Calculated properties

With HSE06, with r2SCAN's spin-orbit correction, we obtain for Ag$_2$HgSiTe$_3$Se [P1, no. 1] (wavelength: 940, thickness: 600, diameter: 5, bias: 1.2, gap: HSE06, bands: hse06) a calculated absorber energy bandgap (E$_g$) in the photodiode of 1.43 eV.

With HSE06, with r2SCAN's spin-orbit correction, we obtain for MgZnGe$_2$As$_4$ [C2, no. 5] a calculated absorber energy bandgap (E$_g$) in the photodiode of 1.25 eV.

Calculations on CaBiSe$_2$Br [C2/m, no. 12] with HSE06, with r2SCAN's spin-orbit correction yield a calculated absorber energy bandgap (E$_g$) in the photodiode of 1.78 eV.